With isotropic Eliashberg theory in PBEsol, we obtain for Ba2Mg (space group I4/mmm) a Tc (isotropic Migdal–Eliashberg) of 0.2 K. Calculations on TaCu2LiSe4 (space group P-42m, no. 111) with HSE06 hybrid DFT yield a formation energy of -0.83 eV atom⁻¹.